| Formula | Symmetry | Method | Result |
|---|---|---|---|
| Sr2YZrO6 | P21/c | DFT (r2SCAN) | V_zz(Sr) -4.19 ×10²¹ V/m²; asymmetry parameter of the electric field gradient at Sr 0.15; size of the Sr NMR quadrupolar coupling C_Q 30.9 MHz; highest Sr NQR frequency 5.14 MHz; V_zz(Y) 2.87 ×10²¹ V/m²; asymmetry parameter of the electric field gradient at Y 0.67 |
| CaMg₁₄Hf | P4/mmm | DFT (r2SCAN) | V_zz(Ca) 0.62 ×10²¹ V/m²; asymmetry parameter of the electric field gradient at Ca 0.00; size of the Ca NMR quadrupolar coupling C_Q 0.610 MHz; highest Ca NQR frequency 0.131 MHz; V_zz(Hf) -3.45 ×10²¹ V/m²; asymmetry parameter of the electric field gradient at Hf 0.00 |
| C12H14CdCl2N2 | P21/c | r2SCAN+rVV10 | V_zz(Cl) -6.28 ×10²¹ V/m²; asymmetry parameter of the electric field gradient at Cl 0.13; size of the Cl NMR quadrupolar coupling C_Q 12.4 MHz; highest Cl NQR frequency 6.22 MHz |
| CdSb2 | I4122 | r2SCAN+rVV10 | V_zz(Cd) 4.61 ×10²¹ V/m²; asymmetry parameter of the electric field gradient at Cd 0.23; V_zz(Sb) -19.2 ×10²¹ V/m²; asymmetry parameter of the electric field gradient at Sb 0.86; size of the Sb NMR quadrupolar coupling C_Q 253 MHz; highest Sb NQR frequency 68.4 MHz |
| FrBiO₂ | C2/c | r2SCAN+rVV10 | V_zz(O) 8.25 ×10²¹ V/m²; asymmetry parameter of the electric field gradient at O 0.42; size of the O NMR quadrupolar coupling C_Q 5.11 MHz; highest O NQR frequency 1.48 MHz |
| La₂Mg₄IrPd | Amm2 | DFT (r2SCAN) | V_zz(Pd) 11.3 ×10²¹ V/m²; asymmetry parameter of the electric field gradient at Pd 0.68; size of the Pd NMR quadrupolar coupling C_Q 181 MHz; highest Pd NQR frequency 50.5 MHz |
| Ag₅ZnAl₆ | C2/m | DFT (r2SCAN) | V_zz(Zn) -4.34 ×10²¹ V/m²; asymmetry parameter of the electric field gradient at Zn 0.19; size of the Zn NMR quadrupolar coupling C_Q 12.8 MHz; highest Zn NQR frequency 3.81 MHz |
| La₂NiRhSi₄ | Amm2 | DFT (r2SCAN) | V_zz(Ni) -3.70 ×10²¹ V/m²; asymmetry parameter of the electric field gradient at Ni 0.02; size of the Ni NMR quadrupolar coupling C_Q 14.5 MHz; highest Ni NQR frequency 7.25 MHz; V_zz(Rh) -5.37 ×10²¹ V/m²; asymmetry parameter of the electric field gradient at Rh 0.04 |
| Lu₂Hf₂O₇ | C2/m | DFT (r2SCAN) | V_zz(Lu) -16.7 ×10²¹ V/m²; asymmetry parameter of the electric field gradient at Lu 0.36; size of the Lu NMR quadrupolar coupling C_Q 1413 MHz; highest Lu NQR frequency 299 MHz; V_zz(Hf) -12.5 ×10²¹ V/m²; asymmetry parameter of the electric field gradient at Hf 0.40 |
| YMg₂Pt₂ | I4/mmm | DFT (r2SCAN) | V_zz(Y) 6.85 ×10²¹ V/m²; asymmetry parameter of the electric field gradient at Y 0.00; V_zz(Mg) -0.35 ×10²¹ V/m²; asymmetry parameter of the electric field gradient at Mg 0.00; size of the Mg NMR quadrupolar coupling C_Q 1.70 MHz; highest Mg NQR frequency 0.509 MHz |
| Nd₂ThS₅ | Pnma | DFT (r2SCAN) | V_zz(Th) 15.5 ×10²¹ V/m²; asymmetry parameter of the electric field gradient at Th 0.39; size of the Th NMR quadrupolar coupling C_Q 1163 MHz; highest Th NQR frequency 339 MHz |
| TlAgHfS₃ | P2₁/m | DFT (r2SCAN) | V_zz(Tl) -7.17 ×10²¹ V/m²; asymmetry parameter of the electric field gradient at Tl 0.42; V_zz(Ag) -2.84 ×10²¹ V/m²; asymmetry parameter of the electric field gradient at Ag 0.61; V_zz(Hf) -9.34 ×10²¹ V/m²; asymmetry parameter of the electric field gradient at Hf 0.97 |
| BaLaCu2Si2 | P-3m1 | DFT (r2SCAN) | V_zz(Ba) -15.4 ×10²¹ V/m²; asymmetry parameter of the electric field gradient at Ba 0.00; size of the Ba NMR quadrupolar coupling C_Q 87.9 MHz; highest Ba NQR frequency 44.0 MHz; V_zz(La) -3.95 ×10²¹ V/m²; asymmetry parameter of the electric field gradient at La 0.00 |
| Li₂In₂SiSe₆ | Cc | r2SCAN+rVV10 | V_zz(Si) -0.35 ×10²¹ V/m²; asymmetry parameter of the electric field gradient at Si 0.79 |
| ScMg₂CBi | P4/mmm | DFT (r2SCAN) | V_zz(Sc) -12.9 ×10²¹ V/m²; asymmetry parameter of the electric field gradient at Sc 0.00; size of the Sc NMR quadrupolar coupling C_Q 68.6 MHz; highest Sc NQR frequency 14.7 MHz; V_zz(Mg) -4.80 ×10²¹ V/m²; asymmetry parameter of the electric field gradient at Mg 0.16 |
| Ba₂AgZn₄Ge₃ | P4̄m2 | DFT (r2SCAN) | V_zz(Ba) 3.67 ×10²¹ V/m²; asymmetry parameter of the electric field gradient at Ba 0.43; size of the Ba NMR quadrupolar coupling C_Q 21.0 MHz; highest Ba NQR frequency 10.8 MHz; V_zz(Ag) 8.87 ×10²¹ V/m²; asymmetry parameter of the electric field gradient at Ag 0.00 |
| Ba₄LaTi₅O₁₅ | C2/m | r2SCAN+U | V_zz(La) 2.73 ×10²¹ V/m²; asymmetry parameter of the electric field gradient at La 0.91; size of the La NMR quadrupolar coupling C_Q 13.6 MHz; highest La NQR frequency 2.66 MHz |
| LiYIn₂Cl₆ | P2₁/c | r2SCAN+rVV10 | V_zz(Li) 0.012 ×10²¹ V/m²; asymmetry parameter of the electric field gradient at Li 0.47; size of the Li NMR quadrupolar coupling C_Q 0.012 MHz; highest Li NQR frequency 0.006 MHz; V_zz(Y) 0.64 ×10²¹ V/m²; asymmetry parameter of the electric field gradient at Y 0.17 |
| CaPtSn₄ | P2₁/m | DFT (r2SCAN) | V_zz(Ca) 1.35 ×10²¹ V/m²; asymmetry parameter of the electric field gradient at Ca 0.24; size of the Ca NMR quadrupolar coupling C_Q 1.33 MHz; highest Ca NQR frequency 0.284 MHz |
| Y₂NiN₂ | I4/mmm | DFT (r2SCAN) | V_zz(N) 1.33 ×10²¹ V/m²; asymmetry parameter of the electric field gradient at N 0.00; size of the N NMR quadrupolar coupling C_Q 0.659 MHz; highest N NQR frequency 0.494 MHz |
| C₃H₁₈ClLaNO₁₃P₃ | Cc | r2SCAN+rVV10 | V_zz(N) -2.51 ×10²¹ V/m²; asymmetry parameter of the electric field gradient at N 0.07; size of the N NMR quadrupolar coupling C_Q 1.24 MHz; highest N NQR frequency 0.954 MHz; V_zz(La) 5.35 ×10²¹ V/m²; asymmetry parameter of the electric field gradient at La 0.75 |
| RbZnI₃ | Cmc2₁ | r2SCAN+rVV10 | V_zz(Rb) 1.58 ×10²¹ V/m²; asymmetry parameter of the electric field gradient at Rb 0.06; size of the Rb NMR quadrupolar coupling C_Q 5.11 MHz; highest Rb NQR frequency 2.55 MHz; V_zz(Zn) -2.66 ×10²¹ V/m²; asymmetry parameter of the electric field gradient at Zn 0.42 |
| CaLa₂RuO₆ | P2₁/c | DFT (r2SCAN) | V_zz(Ca) 0.48 ×10²¹ V/m²; asymmetry parameter of the electric field gradient at Ca 0.81; size of the Ca NMR quadrupolar coupling C_Q 0.473 MHz; highest Ca NQR frequency 0.094 MHz; V_zz(La) -12.6 ×10²¹ V/m²; asymmetry parameter of the electric field gradient at La 0.25 |
| MgCo₄B₄ | Cmme | DFT (r2SCAN) | V_zz(Mg) 2.72 ×10²¹ V/m²; asymmetry parameter of the electric field gradient at Mg 0.45; size of the Mg NMR quadrupolar coupling C_Q 13.1 MHz; highest Mg NQR frequency 3.79 MHz |
| MnNi₂Ga₂ | P3̄m1 | DFT (r2SCAN) | V_zz(Mn) 7.24 ×10²¹ V/m²; asymmetry parameter of the electric field gradient at Mn 0.00; size of the Mn NMR quadrupolar coupling C_Q 57.8 MHz; highest Mn NQR frequency 17.3 MHz; V_zz(Ni) 0.60 ×10²¹ V/m²; asymmetry parameter of the electric field gradient at Ni 0.00 |
| BiCdNpO₆ | P3̄1c | DFT (r2SCAN) | V_zz(O) -4.47 ×10²¹ V/m²; asymmetry parameter of the electric field gradient at O 0.90; size of the O NMR quadrupolar coupling C_Q 2.76 MHz; highest O NQR frequency 0.743 MHz |
| SrCoF₄ | Ama2 | r2SCAN+U | V_zz(Sr) 8.65 ×10²¹ V/m²; asymmetry parameter of the electric field gradient at Sr 0.60; size of the Sr NMR quadrupolar coupling C_Q 63.8 MHz; highest Sr NQR frequency 10.3 MHz; V_zz(Co) 10.2 ×10²¹ V/m²; asymmetry parameter of the electric field gradient at Co 0.15 |
| Y4SiSe3 | Cmmm | DFT (r2SCAN) | V_zz(Si) 0.21 ×10²¹ V/m²; asymmetry parameter of the electric field gradient at Si 0.16 |
| CaLa₃N | Pm3̄m | r2SCAN+rVV10 | V_zz(Ca) 0.00 ×10²¹ V/m²; V_zz(La) -31.0 ×10²¹ V/m²; asymmetry parameter of the electric field gradient at La 0.00; size of the La NMR quadrupolar coupling C_Q 155 MHz; highest La NQR frequency 33.1 MHz; V_zz(N) 0.00 ×10²¹ V/m² |
| SrPd₂GeSi | I4mm | DFT (r2SCAN) | V_zz(Sr) -1.57 ×10²¹ V/m²; asymmetry parameter of the electric field gradient at Sr 0.00; size of the Sr NMR quadrupolar coupling C_Q 11.6 MHz; highest Sr NQR frequency 1.93 MHz; V_zz(Pd) 2.49 ×10²¹ V/m²; asymmetry parameter of the electric field gradient at Pd 0.01 |
| Cs₂KAsCl₆ | Fm3̄m | r2SCAN+rVV10 | V_zz(Cs) 0.00 ×10²¹ V/m²; V_zz(K) 0.00 ×10²¹ V/m²; V_zz(As) 0.00 ×10²¹ V/m²; V_zz(Cl) 12.3 ×10²¹ V/m²; asymmetry parameter of the electric field gradient at Cl 0.00; size of the Cl NMR quadrupolar coupling C_Q 24.2 MHz |
| Cs₆Po₂O | P3̄m1 | r2SCAN+rVV10 | V_zz(O) 1.59 ×10²¹ V/m²; asymmetry parameter of the electric field gradient at O 0.00; size of the O NMR quadrupolar coupling C_Q 0.983 MHz; highest O NQR frequency 0.295 MHz |